{"formula": "Ti₄MgO₈", "sg": "No. 1", "xc": "r2SCAN+U and HSE06", "ε(0)": 21.1}